| Formula | Space group | Method | Result |
|---|---|---|---|
| Ga2Al4P3As3 | P-4m2 | PET-MAD-S 1.6+D3(BJ) (machine-learned potential) | unit cell volume (12 atoms) 255.8 Å³ |
| Mg6SeTe5 | Cmmm | r2SCAN | unit cell volume (24 atoms) 608.6 Å³ |
| AlBaGeF | P4/nmm | r2SCAN | unit cell volume 176.8 Å³; number of atoms in the cell 8 |
| intermetallic TiTaW2 | P4mm | PET-OMat-S (machine-learned potential) | unit cell volume (Z = 1) 66.96 Å³ |